Formula & Symmetry & System & Method & Cell volume per atom [Å3/atom] \\
\hline
S1 Sc3 Se1 Te1 & C2/c, #15 & - & PET-OMAD-S (machine-learned potential) & 20.3 \\
C11b U2Mo & - & - & r2SCAN+rVV10 & 18.7 \\
Fe1 Rh2 Zn1 & Fm-3m, #225 & - & r2SCAN & 13.2 \\
Ag3 La2 Sr1 & P4/mmm, #123 & - & r2SCAN & 28.4 \\
MgSb2F8 & C2/m & - & PET-MAD-S 1.6+D3(BJ) (machine-learned potential) & 13.9 \\
Au1 Ge1 P2 & I-42d, #122 & - & PBEsol & 20.5 \\
K1 Mo1 O4 Rb1 & C2/m, #12 & - & r2SCAN+rVV10 & 18.5 \\
Ag1 Cu1 Mg4 Ru2 & P4/mmm, #123 & (2,2) superlattice & PBEsol & 15.3 \\
Er3Ru2Ge2Si & Cmcm & - & r2SCAN & 19.3 \\
O1 Te1 Zr1 & P4/nmm, #129 & - & LDA & 18.7 \\
BaAg2F6 & P-31m & - & r2SCAN & 17.8 \\
O4 Pu1 Yb1 & R-3m, #166 & - & r2SCAN & 12.3 \\
C14H12CoF2O6 & P21/c & - & r2SCAN+rVV10 & 9.7 \\
PbCeV2O8 & I-4m2 & - & r2SCAN & 14.6 \\
Cu1 Mg1 Na1 Se4 Sn1 & I-4, #82 & - & HISS & 26.7 \\